| Formula | Symmetry | Method | Remark | Total spin moment [μB per formula unit] |
|---|---|---|---|---|
| Mn$_{4}$NiPd$_{3}$ | P4/mmm | HISS | another spin order may be lower | 19.34 |